| compound | space group | system | theory | remark | result |
|---|---|---|---|---|---|
| amorphous Hf₀.₇₂Si₀.₂₈O₁.₅N₀.₃₃ | - | - | r2SCAN+rVV10 | a learned potential made the glass | mass per unit volume 7.700 g/cm3; modulus of elasticity in tension 135.027 GPa; mean cationic coordination number ⟨CN⟩ 5.597; average bond length d_avg 2.024 angstrom; formation energy -3.096 eV per atom |
| Sn₄Bi₂Sb (tin bismuth antimonide) | R-3m | - | r2SCAN+rVV10 | - | width of the hyperbolic region 0.00 eV; absorptive part ε_2 of the interband dielectric function averaged from 800 to 2500 nm 120 |
| CaBi₂RhO₆ (calcium bismuth rhodium oxide) | P2₁/c | - | r²SCAN | - | 44 component of the elastic stiffness tensor in Voigt notation 40.8 GPa; 55 component of the elastic stiffness tensor in Voigt notation 56.4 GPa; 66 component of the elastic stiffness tensor in Voigt notation 45.9 GPa; 15 component of the elastic stiffness tensor in Voigt notation -15.5 GPa; 25 component of the elastic stiffness tensor in Voigt notation -9.5 GPa; 35 component of the elastic stiffness tensor in Voigt notation -17.6 GPa |
| Bi₂Sr₅OS | P4/mmm | - | r2SCAN + SOC | The undoped crystal's own electrons and holes change the coefficient by 10 μV/K or more up to 10¹⁸ per cm³ at 900 K, and the second set's often at heavier doping and lower temperature too. Those values hang on the gap, and on giving electrons and holes the same relaxation time. r2SCAN usually makes a gap too narrow | 600 K thermoelectric power (TEP) without doping 131 μV K⁻¹; 900 K thermoelectric power (TEP) without doping 83 μV K⁻¹ |
| KFeF₃ (potassium iron fluoride) | Cmmm | - | r2SCAN+U | - | nearest-neighbour bond length d(Fe–F) 2.05 angstrom; nearest-neighbour bond length d(K–F) 2.84 angstrom |
| TeSO₄ | Cc | - | r2SCAN+rVV10 | - | compression modulus 32 GPa |
| NiIr3Si2 | Pmc21 | - | r²SCAN | - | Ni-site V_zz -1.72 ×10²¹ V/m²; unsigned quadrupole coupling constant (QCC) of Ni 6.74 MHz; highest zero-field quadrupole resonance frequency of the Ni nuclei 3.37 MHz |
| Mg₂Pt₃O₈ (magnesium platinum oxide) | C2/m | holes | HSE06 + SOC | - | S (300 K, doping 1e+18 cm⁻³) 642 μV K⁻¹; S (300 K, doping 1e+19 cm⁻³) 445 μV K⁻¹; S (300 K, doping 1e+20 cm⁻³) 255 μV K⁻¹; S (300 K, doping 1e+21 cm⁻³) 90 μV K⁻¹ |